With r2SCAN meta-GGA, we obtain for Sc₄PTeSe₂ (P2/m) a cell volume V (Z = 1) of 170.4 Å³.

Calculations on Ga₂AsSb (P3m1) with AM05 yield a cell volume V of 104.9 Å³, a number of formula units Z of 1 and a volume per atom of 26.23 Å³.